monoclinic CuCo$_{3}$O$_{4}$ (C2) was studied in r²SCAN+U, where its unit cell volume equals 310.7 Å³ and its number of formula units Z equals 4.